[r2SCAN+U] ramsdellite manganese dioxide (MnO2) (#62): S_vib(50 K) = 0.9 J/(mol K), S_vib(100 K) = 5.4 J/(mol K), S_vib(200 K) = 21.3 J/(mol K), S_vib(298 K) = 38.7 J/(mol K), S_vib(600 K) = 80.7 J/(mol K), S_vib(1000 K) = 116.4 J/(mol K) [measured: MnO2 (pyrolusite, β, P42/mnm): standard entropy = 53.05 J/(mol K)]
[r2SCAN+rVV10] monoclinic Na3La2PaSe6 (#12): E_hull = 29 meV/atom, cohesive energy E_c = 4.73 eV per atom, electronic density of states at the Fermi level N(E_F) = 0.47 per eV per atom, unrenormalized Sommerfeld coefficient γ_0 = 13.2 mJ/(mol K²), density = 5.33 g/cm3, ΔH_f (incl. SOC) = -1.818 eV per atom
[r2SCAN+rVV10] monoclinic Cs2Rb3KI6 (#12): S_vib(50 K) = 202 J/(mol K), S_vib(100 K) = 380 J/(mol K), S_vib(200 K) = 581 J/(mol K), S_vib(298 K) = 698 J/(mol K), S_vib(600 K) = 907 J/(mol K), S_vib(1000 K) = 1060 J/(mol K)
[r2SCAN meta-GGA] triclinic Eu5Si3O12F (#2): E_hull = 0.0 meV/atom, cohesive energy E_c = 6.26 eV per atom, electronic density of states at the Fermi level N(E_F) = 1.17 per eV per atom, unrenormalized Sommerfeld coefficient γ_0 = 58.0 mJ/(mol K²), density = 6.24 g/cm3
[r2SCAN meta-GGA] Y2Zr3Ni2 (C2/m): E_hull = 63 meV/atom, cohesive energy E_c = 5.14 eV per atom, electronic density of states at the Fermi level N(E_F) = 1.09 per eV per atom, unrenormalized Sommerfeld coefficient γ_0 = 17.92 mJ/(mol K²), density = 6.19 g/cm3
[PBEsol+DMFT] orthorhombic BaPdAs2 (#63): electronic specific heat coefficient = 2.352 mJ/(mol K²)
[r2SCAN meta-GGA] CoTa8Se8 (Pnma): E_hull = 0.0 meV/atom, cohesive energy E_c = 5.95 eV per atom, electronic density of states at the Fermi level N(E_F) = 0.37 per eV per atom, unrenormalized Sommerfeld coefficient γ_0 = 14.8 mJ/(mol K²), density = 10.59 g/cm3, ΔH_f (incl. SOC) = -0.743 eV per atom
[PBEsol+DMFT] monoclinic MoRu6 (#12): electronic specific heat coefficient = 21.833 mJ/(mol K²)
[r2SCAN meta-GGA] monoclinic IrPd2Pt6 (#12): E_hull = 56 meV/atom, cohesive energy E_c = 5.46 eV per atom, electronic density of states at the Fermi level N(E_F) = 1.70 per eV per atom, unrenormalized Sommerfeld coefficient γ_0 = 36.00 mJ/(mol K²), density = 19.29 g/cm3, ΔH_f (incl. SOC) = 0.022 eV per atom
[r2SCAN+rVV10] rhombohedral Sc2GeBr2 (#166): heat capacity at constant volume (50 K) = 37.5 J/(mol K), heat capacity at constant volume (100 K) = 81.5 J/(mol K), heat capacity at constant volume (200 K) = 110.5 J/(mol K), heat capacity at constant volume (298 K) = 118.0 J/(mol K), heat capacity at constant volume (600 K) = 123.0 J/(mol K), heat capacity at constant volume (1000 K) = 124.0 J/(mol K)
[r2SCAN meta-GGA] orthorhombic TiNbZnSn (#47): E_hull = 77 meV/atom, cohesive energy E_c = 4.20 eV per atom, electronic density of states at the Fermi level N(E_F) = 0.48 per eV per atom, unrenormalized Sommerfeld coefficient γ_0 = 4.52 mJ/(mol K²), density = 7.79 g/cm3, ΔH_f (incl. SOC) = -0.235 eV per atom
[DFT (PBEsol)] tetragonal In2Ga2AlP5 (#119): minimum optical phonon frequency ω_min at the Γ point (imaginary modes negative) = 57.09 1/cm, α_V/3 (300 K) = 3.675 10⁻⁶/K, heat-capacity-weighted average of the mode Grüneisen parameters at 300 K = 0.518, Cp (300 K) = 219.8 J/(mol K), entropy S at T = 298.15 K = 285.0 J/(mol K)
[r2SCAN meta-GGA] Ca2Pd3As (R-3m): E_hull = 74 meV/atom, cohesive energy E_c = 4.04 eV per atom, electronic density of states at the Fermi level N(E_F) = 0.40 per eV per atom, unrenormalized Sommerfeld coefficient γ_0 = 5.64 mJ/(mol K²), density = 6.99 g/cm3
[DFT (PBEsol)] Hf2RuRh (Fm-3m): minimum optical phonon frequency ω_min at the Γ point (imaginary modes negative) = 149.2 1/cm, α_V/3 (300 K) = 7.965 10⁻⁶/K, heat-capacity-weighted average of the mode Grüneisen parameters at 300 K = 1.995, Cp (300 K) = 99.76 J/(mol K), entropy S at T = 298.15 K = 154.32 J/(mol K)
[r2SCAN meta-GGA] PdGa5 crystal: volume change vs. the unreacted elements = -7.45 %, formation energy relative to the pure elements = -128.4 kJ/mol, E(compound) − E(competing phases) = 7.2 kJ/mol, Young's modulus = 114 GPa, B = 86 GPa, elastic shear modulus = 44 GPa
[r2SCAN meta-GGA] Zr2NiRhCu2In2 (P-4m2): E_hull = 30 meV/atom, cohesive energy E_c = 4.70 eV per atom, electronic density of states at the Fermi level N(E_F) = 0.62 per eV per atom, unrenormalized Sommerfeld coefficient γ_0 = 11.68 mJ/(mol K²), density = 8.93 g/cm3